Simulation summary

When inverse Heusler Mn2CoSi is calculated with PET-OMat-S (machine-learned potential), the volume is 11 Å³/atom.
When tetragonal SrZnPH [P4/nmm, No. 129] is calculated with DFT-HSE06, the calculated bandgap is 1.6 eV.
We ran r2SCAN, quasi-harmonic to first order on tetragonal MnNiAl2 [P4/mmm, No. 123] and found that its mean linear thermal expansion coefficient at 300 K from r2SCAN is 13.0 ppm/K, its linear thermal expansivity α averaged from 300 K to 1000 K using the r2SCAN meta-GGA is 14.1 ppm/K, its r2SCAN Grüneisen parameter γ at 300 K is 1.52 and its α_V B_T (300 K, r²SCAN) is 4.41 MPa/K.
When orthorhombic La2AuZn5 [Cmcm, No. 63] is calculated with DFT-r2SCAN, the Zn 3d electron count per atom (filled states) is 10 and the occupied Zn 3d band center relative to the Fermi level is -7.36 eV.
We ran DFT-r2SCAN on tetragonal Ti5Fe4Ru [P4/m, No. 83] and found that its volume is 13 Å³/atom.
When the (001) surface of V6W5Mo [Immm] (12.9 Å film) is calculated with DFT-HSE06, the DOS within ~0.2 eV of E_F is 0.686 states/eV per atom.
We ran DFT-r2SCAN on 51R-SiC (at 600 K) and found that its κ_L is 140 W/m·K, its isotopically pure κ_ph is 150 W/m·K, its polycrystalline lattice thermal conductivity (100 nm grain size) is 61 W/m·K, its phononic thermal diffusivity is 44 mm²/s, its C_V/V is 3.33 MJ/(m³ K) and its heat-capacity-weighted phonon–phonon linewidth in per cent of frequency is 0.37.
We ran r2SCAN+rVV10 on rhombohedral Ba3LaScS6 [R-3c, No. 167] and found that its modulus of rigidity (G) is 32.7 GPa, its tensile modulus is 81.7 GPa, its ν is 0.25, its D_calc is 4.37 g cm⁻³, its bulk modulus (K) is 53.6 GPa and its Ranganathan–Ostoja-Starzewski anisotropy index is 0.21.
We ran DFT-r2SCAN on tetragonal BaMg2Hf2O7 [I4/mmm, No. 139] (at 300 K) and found that its median heat-carrier speed in the least thermally conductive direction is 2.1 km s⁻¹ and its τ_median of heat carriers along the axis of smallest κ is 7.9 ps.
We ran MACE-MPA-0 (machine-learned potential) on trigonal AgAu2CoIn2 [P3m1, No. 156] (remark: without LO-TO splitting) and found that its ω_max(Γ) is 148 cm^-1.
When interstitial N in zinc-blende GeSi [F-43m] (in the growth that favours it most) is calculated with r2SCAN with HSE06 band edges, the formation energy at the VBM for charge state +1 is 3.35 eV, the formation energy at the VBM for charge state 0 is 3.71 eV and the formation energy at the VBM for charge state -1 is 4.33 eV.
When orthorhombic WO(PO4) [P2_12_12_1, No. 19] is calculated with r2SCAN+U shifted to the HSE06 gap, the calculated absorption edge offset above E_g is 1.16 eV, the photon energy hν at the 10 per micron onset of direct absorption is 2.24 eV, the direct-transition absorption coefficient α(589 nm) is 2.2 per μm and the ideal solar cell efficiency for a 0.5 μm thick absorber with direct absorption only is 12.2 %.
We ran r2SCAN+rVV10 on Sn10Ge50Te23S17 glass (at.%) (remark: a learned potential made the glass) and found that its material density is 5.17 g cm⁻³.
When trigonal TiAs2O6F2 [P-3m1, No. 164] (on the lattice of HfAs2O6F2) is calculated with rVV10, the softest optical mode frequency at q = 0 (negative if unstable) is 30.07 cm^-1.
We ran DFT-HSE06 on a (10-12)-oriented quartz-type BAsO4 surface [P3_121, No. 152] (top layer O, then O and BAsO4, from the bulk band edges) and found that its surface electron affinity is 4.7 eV.
When rhombohedral Ca3NiTiO6 [R-3c, No. 167] (at 300 K) is calculated with r2SCAN+U, the κ_L along a in a single 100 nm grain is 1.9 W/m·K, the intragrain lattice thermal conductivity along b for a grain size of 100 nm is 1.9 W/m·K and the grain-interior phonon thermal conductivity parallel to c at 100 nm grain size is 2.9 W/m·K.
We ran DFT-PBEsol on orthorhombic Ru3Ir4Co [Amm2, No. 38] (+3% uniaxial strain along [100]) and found that its volume is 13 Å³/atom.
When rhombohedral In5Ga2P5As2 [R3m, No. 160] (+0.75% biaxial strain in the (0001) plane) is calculated with r2SCAN+D3(BJ)-ATM, the volume is 25 Å³/atom.
We ran DFT-r2SCAN on tetragonal Sc2Mg2Ag2AuTl [P-4m2, No. 115] and found that its Drude plasma frequency is 4.52 eV, its root mean square (RMS) electron velocity on the Fermi surface is 5.58 ×10⁵ m/s, its figure of merit ρ_0λ is 14.6 ×10⁻¹⁶ Ω m², its ω_p,min is 4.15 eV, its max. plasma freq. is 4.69 eV and its ρλ product along the best axis is 13.6 ×10⁻¹⁶ Ω m².
When trigonal BaAl2Ti2O8 [P-3, No. 147] is calculated with DFT-r2SCAN, the bulk modulus divided by modulus of rigidity is 2.67, the speed of sound (longitudinal) is 5.98 km s⁻¹, the transverse elastic wave velocity v_t is 2.99 km s⁻¹, the average sound velocity is 3.35 km s⁻¹, the T_D is 393 K and the κ_min is 1.0 W/m·K.
We ran DFT-r2SCAN on tetragonal MnNi7As2 [I4/mmm, No. 139] and found that its heat of formation is -0.2 eV per atom.
We ran r2SCAN+U on tetragonal CoCrWO6 [P4_2nm, No. 102] and found that its u_rms of O along c at 298 K is 0.061 Å and its rms displacement of O perpendicular to c at 298 K is 0.069 Å.
When a TiO2 (101) (I4_1/amd)/trigonal HfS2 (0001) junction is calculated with r2SCAN+rVV10, the work per unit area to separate the interface into two free surfaces is 0.27 J m-2, the shortest film–substrate distance is 2.83 Å and the dipole-induced potential shift at the interface is 0.05 eV.
When tetragonal Co2NiGa4 [I4/mmm, No. 139] is calculated with DFT-r2SCAN, the relative change in magnetic moment per unit volumetric strain, (dM/M)/(dV/V) is 2.50 and the bulk modulus (K) is 153 GPa.